Computed values

When trigonal ordered ZnSe0.25Te0.75 (P3m1) is calculated with SCAN (remark: doubtful: the cell isn't fully relaxed), the volume of the unit cell is 213.7 Å³ and the number of atoms in the cell is 8.